First-principles data

Crystal & Symmetry & Case & Theory & Remark & E$_{surf}$ [J/m^2] \\
\hline
(01$\bar{1}$)-oriented C$_{18}$H$_{5}$BO$_{2}$NSClF$_{10}$ surface & P$\bar{1}$, No. 2 & - & r2SCAN+rVV10 & - & 0.12 \\
CaNi4Si2 & P42/mnm & (001) surface, 3.6 Å film & DFT (r2SCAN) & - & 1.83 \\
zinc indium aluminum oxide (Zn$_{3}$InAlO$_{6}$) & R3m, No. 160 & (01$\bar{1}$2) surface plane & DFT (r2SCAN) & may be polar & 1.52 \\
(301)-oriented silver gallium sulfide surface & I4/mcm, No. 140 & - & DFT (r2SCAN) & perhaps lowered by a distortion & 0.18 \\
InTeS & Cmcm & (100) surface, 7.8 Å film & HSE12s+SOC & doubtful: it includes the strain energy of another functional's geometry & 0.59 \\
(101)-oriented SrMnSbF surface & P4/nmm, No. 129 & terminated by Sb over MnF & DFT (r2SCAN) & - & 0.74 \\
(11$\bar{1}$)-oriented FeHC$_{5}$O$_{4}$ surface & C2/m, No. 12 & terminated by O over FeHC & DFT (r2SCAN) & - & 0.40 \\
Au1 Cu1 Hg1 S1 Sn1 Te3 & No. 8 & (001) slab & r2SCAN+rVV10 & - & 0.14 \\
yttrium nickel silicide (YNi$_{2}$Si$_{2}$) & I4/mmm, No. 139 & (103) surface plane, nonmagnetic calculation & DFT (r2SCAN) & - & 1.58 \\
(10$\bar{1}$1)-oriented Ti$_{4}$SiN$_{2}$ surface & P6$_{3}$/mmc, No. 194 & - & DFT (r2SCAN) & - & 1.86 \\
K$_{2}$Hf$_{3}$O$_{6}$(O$_{2}$) & P2$_{1}$/m, No. 11 & (001) surface plane & DFT (r2SCAN) & - & 0.28 \\
scandium gallium oxide (ScGaO$_{3}$) & P6$_{3}$cm, No. 185 & (10$\bar{1}$0) surface plane & DFT (r2SCAN) & - & 1.36 \\
zirconium aluminum germanide (Zr$_{4}$AlGe) & I422, No. 97 & (211) surface plane & DFT (r2SCAN) & - & 1.88 \\
Pd-Au-Al compound PdAuAl$_{2}$ & Fm$\bar{3}$m, No. 225 & (111) surface plane & DFT (r2SCAN) & - & 1.23 \\
(110)-oriented CsLiSeO$_{4}$ surface & F$\bar{4}$3m, No. 216 & film thickness 8.6 Å & MACE-MPA-0 (machine-learned potential) & - & 0.40 \\
(02$\bar{1}$)-oriented LiLa$_{3}$HfTiO$_{9}$ surface & P1, No. 1 & - & DFT (r2SCAN) & - & 1.27 \\
Y3ZnN & Cmcm & (100) surface, 3.5 Å film & SevenNet-0 (machine-learned potential) & - & 0.87 \\
(310)-oriented LaLu(PO$_{4}$)$_{2}$ surface & I$\bar{4}$m2, No. 119 & - & DFT (r2SCAN) & - & 0.81 \\
magnesium mercury telluride (Mg$_{2}$HgTe$_{3}$) & Cc, No. 9 & (13$\bar{3}$) surface plane & DFT (r2SCAN) & - & 0.30 \\
Ca3YZr2N6 & C2/m & (010) surface, 15.1 Å film & PET-MAD-S 1.6 (machine-learned potential) & - & 2.19 \\
(11$\bar{2}$0)-oriented Mn$_{4}$AuC$_{2}$As surface & P$\bar{6}$m2, No. 187 & film thickness 4.4 Å & hybrid DFT (HSE06) & doubtful: it includes the strain energy of another functional's geometry & 1.23 \\
Sn$_2$Pd$_2$Nd(100) surface & P4/nmm & - & DFT (r2SCAN) & - & 1.03 \\
K1 O6 Os1 Sr1 Ti1 & No. 216 & (311) slab & r2SCAN+U & - & 1.32 \\
Cu2CdSnSeS3 & Cm & (001) surface & r2SCAN+rVV10 & may be polar & 1.08 \\